{"formula": "Zr2W3Si4", "sg": "Pnma, #62", "xc": "r2SCAN", "states at the Fermi level [per eV per atom]": 0.47}
{"formula": "Rh2GaAl8", "sg": "C2/m", "xc": "r2SCAN", "formation energy [eV/atom]": -0.46}
{"formula": "Ag2PO4", "sg": "I4/mmm", "xc": "r2SCAN", "states at the Fermi level [per eV per atom]": 0.38}
{"formula": "Sc6Te3SeS2", "sg": "C2/m, #12", "xc": "r2SCAN", "formation energy [eV/atom]": -1.66}
{"formula": "Pb3TeO4I2", "sg": "Amm2, #38", "xc": "r2SCAN", "elastic constant (C44) [GPa]": 19.8, "elastic constant (C55) [GPa]": 20.9, "elastic constant (C66) [GPa]": 20.6}
{"formula": "Sr4Ca2SnGeTe8", "sg": "C2/m, #12", "xc": "r2SCAN", "remark": "doubtful", "mean electron effective mass [m_e]": 0.27}
{"formula": "Cu2CdGeSe3S", "sg": "Cm", "case": "S vacancy, in the growth that favours it most", "xc": "r²SCAN with HSE06 band edges", "remark": "further charges may be stable", "formation energy with Fermi level in mid gap [eV]": 1.48}
{"formula": "Hf6MnGa2", "sg": "P-62m", "xc": "r2SCAN", "states at the Fermi level [per eV per atom]": 0.77}
{"formula": "SbS", "sg": "P-3m1, #164", "xc": "HSE06+D3(BJ)", "lowest optical phonon at the zone centre (negative if imaginary) [cm⁻¹]": 19.56}
{"formula": "NaBa3TaS6", "sg": "R-3c", "case": "at 300 K", "xc": "r²SCAN+rVV10", "cubic forces at classical thermal displacements percent of harmonic": 19, "four phonon percent of heat carrying phonons scattering": 5, "tunnelling percent of conductivity": 12}
{"formula": "Hf3O3N2", "sg": "Cm, #8", "xc": "r2SCAN", "remark": "signs depend on the cell's orientation", "Pockels coefficient (r42) [pm/V]": -0.53, "Pockels coefficient (r51) [pm/V]": -0.28, "Pockels coefficient (r13) [pm/V]": -0.21, "Pockels coefficient (r33) [pm/V]": -0.06}
{"formula": "Zn2Sn2SeTe3", "sg": "R3m, #160", "xc": "r2SCAN", "formation energy [eV/atom]": -0.27}
{"formula": "Ta2Mo3S10", "case": "V_S^0 (site 1 of 5) in a sheet, 30-atom supercell, elemental reference states", "xc": "optB88-vdW", "remark": "doubtful: it includes the strain energy of another functional's geometry", "formation energy [eV]": 3.02}
{"formula": "Ca3WO6", "sg": "P21/c", "case": "O vacancy, site 4e at 0.17 0.18 0.45", "xc": "HSE06", "remark": "further charges may be stable", "transition level above valence band (+2/+1) [eV]": 3.89, "transition level below conduction band (+2/+1) [eV]": 0.85, "transition level above valence band (+1/0) [eV]": 4.03, "transition level below conduction band (+1/0) [eV]": 0.71}
{"formula": "Cu1.5Ag0.5CdSiS4", "sg": "Pmn21, #31", "case": "random alloy", "xc": "r2SCAN", "formation energy [eV/atom]": -0.62}
{"formula": "K2HgMnCl6", "sg": "P-1, #2", "xc": "r²SCAN+U+rVV10", "mean spins with what they induce (Mn) [μB]": 5}
{"formula": "AuScO2", "sg": "R-3m, #166", "xc": "r2SCAN", "mean electron effective mass [m_e]": 0.63}
{"formula": "CsRb2Pa3S8", "sg": "Cm, #8", "xc": "HSE06", "calculated band gap [eV]": 0.83}
{"formula": "Hf2MnIr", "sg": "P4/mmm, #123", "xc": "r2SCAN", "resistivity times mean free path along worst axis [×10⁻¹⁶ Ω m²]": 58.6}
{"formula": "ThFeAsN", "sg": "P4/nmm, #129", "xc": "r2SCAN", "highest phonon frequency [cm-1]": 669, "highest longitudinal phonon frequency at gamma [cm-1]": 609, "mean phonon frequency [cm-1]": 233, "Debye temperature of the mean phonon frequency [K]": 447, "zero point energy [meV/atom]": 43.3}
{"formula": "AgAuZn", "sg": "P-6m2, #187", "xc": "r2SCAN", "plasma frequency [eV]": 8.58, "rms Fermi velocity [×10⁵ m/s]": 13.2, "resistivity times mean free path [×10⁻¹⁶ Ω m²]": 8.96, "lowest plasma frequency [eV]": 7.98, "highest plasma frequency [eV]": 8.87, "resistivity times mean free path along best axis [×10⁻¹⁶ Ω m²]": 8.67}
{"formula": "K2NpSbO6", "sg": "Fm-3m, #225", "xc": "r2SCAN", "mean electron effective mass [m_e]": 1.60}
{"formula": "TbAg2In (111)", "sg": "Fm-3m, #225", "case": "a half-occupied layer of Ag termination above In", "xc": "r2SCAN", "work function [eV]": 4.10}
{"formula": "CaF2-type nickel disilicide", "xc": "r2SCAN", "remark": "metallic, and in good metals electrons carry most of the heat", "electronic thermal conductivity by Wiedemann Franz at 300 K [W/(m K)]": 63, "bulk over shear modulus": 2.79, "longitudinal sound speed [km/s]": 7.01, "transverse sound speed [km/s]": 3.45, "mean sound speed [km/s]": 3.87, "Debye temperature [K]": 490, "minimum lattice thermal conductivity [W/(m K)]": 1.4}
{"formula": "Tl3PrNd2Se6", "sg": "C2/m, #12", "xc": "r²SCAN+rVV10", "mean Bader basin volume (Tl) [Å³]": 31.3, "mean Bader basin volume (Pr) [Å³]": 20.8, "mean Bader basin volume (Nd) [Å³]": 20.1, "mean Bader basin volume (Se) [Å³]": 35.3}
{"formula": "MgVPd6", "sg": "P4/mmm, #123", "xc": "r2SCAN", "field gradient Vzz (Mg) [×10²¹ V/m²]": 0.23, "field gradient's asymmetry (Mg)": 0.00, "quadrupole coupling size (Mg) [MHz]": 1.10, "highest NQR line (Mg) [MHz]": 0.330, "field gradient Vzz (V) [×10²¹ V/m²]": 1.17, "field gradient's asymmetry (V)": 0.00}
{"formula": "Na2PbHf2Te6", "sg": "C2/m", "xc": "r²SCAN+rVV10", "energy above hull [meV/atom]": 18, "cohesive energy [eV/atom]": 4.00, "density [g/cm³]": 6.54, "formation energy with spin-orbit coupling [eV/atom]": -0.910}
{"formula": "double perovskite lanthanum zinc titanate", "case": "for T = 300 K", "xc": "r2SCAN", "lattice thermal conductivity [W/(m K)]": 3.2, "isotopically pure lattice thermal conductivity [W/(m K)]": 3.2, "lattice thermal conductivity in 100 nm grains [W/(m K)]": 2.3, "lattice thermal diffusivity [mm²/s]": 1.2, "isochoric heat capacity [MJ/(m³ K)]": 2.74, "heat capacity weighted anharmonic linewidth percent of frequency": 3.8}
{"formula": "CaNiPt", "sg": "Imma", "xc": "r2SCAN", "width of hyperbolic range [eV]": 0.00, "mean interband ε2 from 800 to 2500 nm": 38}
{"formula": "Hf3CN2", "sg": "Immm, #71", "xc": "r2SCAN", "wavelength (dip in reflectance) [nm]": 410, "reflectance (dip in reflectance) [%]": 13}
{"formula": "BiRuTcO6", "sg": "R3, #146", "xc": "r2SCAN", "net magnetic moment [μB/atom]": 0.00}
{"formula": "Sr2PtCu3As4", "sg": "P-4m2", "case": "Pb substituting for As (site 2 of 3), 12.5% Pb", "xc": "rev-vdW-DF2", "density of states within about 0.4 eV of the Fermi level [states/eV per atom]": 0.343}